DFT results

Pr4O4Se3 [No. 38]
functional: r²SCAN
remark: without LO-TO splitting
highest zone-center phonon frequency: 499 cm-1

aluminum indium nitride (AlIn2N3) [No. 44]
functional: GGA-PBEsol
remark: without LO-TO splitting
highest zone-center phonon frequency: 672 cm-1

CoNi2Ga intermetallic [No. 123]
functional: HSEsol
remark: without LO-TO splitting
highest zone-center phonon frequency: 287 cm-1

radium aluminum sulfide (RaAl4S7) [No. 31]
functional: r²SCAN
remark: without LO-TO splitting
highest zone-center phonon frequency: 555 cm-1